DFT results

Q: What does rVV10 give for Fr2Tl2I3Br (space group Pm)?
A: The unit-cell volume is 389.2 Å³, the number of atoms in the cell is 8 and the volume per atom is 48.65 Å³.

Task: estimate the r2SCAN+rVV10 result for orthorhombic CsZnScS$_{3}$ (space group Cmcm, No. 63).
Answer: volume of the conventional unit cell (Z = 4) 589.9 Å³

Task: estimate the PBE0-1/3 result for orthorhombic LiCuIn$_{2}$Te$_{2}$Se$_{2}$ (space group Fmm2, No. 42).
Answer: cell volume V 901.5 Å³ and number of atoms in the cell 32

Task: estimate the PBEsol result for Ta3AlC (space group Pm-3m).
Answer: cell volume 76.81 Å³ and number of atoms in the cell 5

Q: What does r2SCAN+rVV10 give for AuBr (space group P42/ncm)?
A: The volume of the conventional unit cell (Z = 4) is 217.7 Å³ and the volume per atom is 27.21 Å³.

Task: estimate the MS-PBEl result for cubic V$_{6}$PtMg (space group Pm$\bar{3}$, No. 200).
Answer: cell volume 112.5 Å³ and number of atoms in the cell 8

Task: estimate the PBEsol result for tetragonal Na$_{2}$MoWIn$_{4}$F$_{12}$ (space group I4/mmm, No. 139) (remark: doubtful: the cells may be in different spin or electronic states, so their differences needn't come from the stated change).
Answer: unit-cell volume 624.6 Å³ and number of formula units Z 2

Q: What does SevenNet-l3i5 (machine-learned potential) give for tetragonal MgZnO$_{2}$ (space group P4/mmm, No. 123)?
A: The volume of the conventional unit cell (4 atoms) is 39.78 Å³.

Q: What does r2SCAN give for InGa4PAs4 (space group R3m)?
A: The unit-cell volume (hexagonal axes) is 700.1 Å³ and the number of formula units Z is 3.

Task: estimate the r2SCAN result for orthorhombic La$_{6}$RhZn$_{5}$ (space group Immm, No. 71).
Answer: unit cell volume 619.0 Å³, number of formula units Z 2 and volume per atom 25.79 Å³

Task: estimate the PBEsol result for rhombohedral Pb$_{2}$CGe (space group R3m, No. 160).
Answer: unit cell volume (hexagonal axes) 306.3 Å³ and number of formula units Z 3

Task: estimate the PBEsol result for rhombohedral Mg$_{2}$CdZn$_{4}$O$_{7}$ (space group R3m, No. 160).
Answer: unit cell volume (hexagonal axes) 521.5 Å³ and number of atoms in the cell 42

Task: estimate the PBEsol result for hexagonal Zr$_{6}$ZnSb$_{2}$ (space group P$\bar{6}$2m, No. 189).
Answer: unit-cell volume 191.7 Å³ and number of formula units Z 1

Task: estimate the r2SCAN result for hexagonal InTaS$_{2}$ (space group P$\bar{6}$m2, No. 187).
Answer: unit cell volume (4 atoms) 83.68 Å³ and volume per atom 20.92 Å³

Q: What does r2SCAN give for Ti2Cu3 (space group I4/mmm)?
A: The unit cell volume (Z = 2) is 136.4 Å³.

Task: estimate the PBEsol result for YMn₃Ni₂ (space group #191) (remark: not the ground state).
Answer: cell volume V 79.40 Å³, number of formula units Z 1 and volume per atom 13.23 Å³

Task: estimate the r2SCAN+rVV10 result for orthorhombic InSbSe (space group Pnma, No. 62).
Answer: unit-cell volume (Z = 4) 364.4 Å³ and volume per atom 30.37 Å³

Q: What does HSE06 give for monoclinic GeSb$_{2}$O$_{5}$ (space group C2/c, No. 15)?
A: The unit-cell volume is 488.3 Å³, the number of formula units Z is 4 and the volume per atom is 15.26 Å³.

Task: estimate the r2SCAN result for rhombohedral VSb$_{6}$O$_{12}$ (space group R$\bar{3}$, No. 148).
Answer: unit cell volume (hexagonal axes, Z = 3) 860.7 Å³ and volume per atom 15.10 Å³

Task: estimate the PBEsol result for trigonal BiMn$_{2}$F$_{9}$ (space group P$\bar{3}$m1, No. 164).
Answer: unit cell volume 198.8 Å³ and number of formula units Z 1

Q: What does r2SCAN+rVV10 give for cubic CaSnF$_{6}$ (space group Fm$\bar{3}$m, No. 225)?
A: The cell volume V is 593.3 Å³ and the number of formula units Z is 4.

Task: estimate the PBEsol result for cubic Nb$_{3}$Al$_{2}$C (space group P4$_{1}$32, No. 213).
Answer: cell volume 350.9 Å³ and number of formula units Z 4

Q: What does PET-OMat-S (machine-learned potential) give for orthorhombic Ca$_{2}$LaPt$_{2}$PdSn$_{3}$ (space group Amm2, No. 38)?
A: The conventional cell volume (18 atoms) is 417.8 Å³.

Q: What does r2SCAN give for tetragonal LaYbSn (space group I4/mmm, No. 139)?
A: The unit cell volume is 387.6 Å³ and the number of atoms in the cell is 12.

Q: What does r2SCAN+rVV10 give for tetragonal cadmium tin phosphide (CdSnP$_{2}$) (space group P$\bar{4}$m2, No. 115)?
A: The cell volume is 100.6 Å³, the number of atoms in the cell is 4 and the volume per atom is 25.14 Å³.

Q: What does r2SCAN give for orthorhombic ZrSiC$_{2}$ (space group Pmc2$_{1}$, No. 26)?
A: The unit-cell volume (Z = 2) is 103.6 Å³ and the volume per atom is 12.95 Å³.

Q: What does r2SCAN give for tetragonal Cd$_{2}$SiS$_{4}$ (space group P$\bar{4}$2m, No. 111)?
A: The cell volume V (7 atoms) is 168.3 Å³.

Q: What does PBE give for Ge2N2O (space group Cmc21)?
A: The volume of the conventional unit cell is 285.7 Å³, the number of atoms in the cell is 20 and the volume per atom is 14.29 Å³.

Q: What does HSE06 give for tetragonal ZrTi$_{2}$TaN (space group P4/mmm, No. 123)?
A: The cell volume (Z = 1) is 77.45 Å³.

Task: estimate the r2SCAN result for cubic NaSrCrH$_{6}$ (space group F$\bar{4}$3m, No. 216).
Answer: unit cell volume (36 atoms) 420.5 Å³ and volume per atom 11.68 Å³

Task: estimate the rVV10 result for Cd3S2Se (space group Immm).
Answer: unit cell volume (12 atoms) 264.7 Å³

Q: What does r2SCAN+rVV10 give for Ni$_{3}$In$_{2}$S$_{2}$ shandite?
A: The cell volume (hexagonal axes, Z = 3) is 331.8 Å³ and the volume per atom is 15.80 Å³.